First-principles data

Calculations on Sc3Sb2Se in Immm with r2SCAN yield a mean net atomic charge of Sc from Bader analysis of 1.60 e, a mean net atomic charge of Sb from Bader analysis of -1.65 e and a mean net atomic charge of Se from Bader analysis of -1.48 e.